{"formula": "Ni₇Sn", "sg": "Fm3̄m, #225", "xc": "r²SCAN", "optical absorption per unit volume of a small spherical particle in water between 400 and 700 nm [μm²/μm³]": 18, "optical absorption per unit volume of a small spherical particle in water between 700 and 1350 nm [μm²/μm³]": 3.7}
{"formula": "Cm₂Zr₂O₇", "sg": "Fd3̄m, #227", "xc": "r²SCAN", "calculated E_g^dir [eV]": 2.92}
{"formula": "K₂TlGaTe₄", "sg": "I4̄2m, #121", "xc": "r²SCAN+rVV10", "V/N [Å3/atom]": 33.0}
{"formula": "rock-salt erbium monosulfide", "xc": "r²SCAN", "reflectance at a wavelength of 450 nm [%]": 52, "reflectance at a wavelength of 550 nm [%]": 82, "reflectance at a wavelength of 633 nm [%]": 89, "reflectance at a wavelength of 650 nm [%]": 89}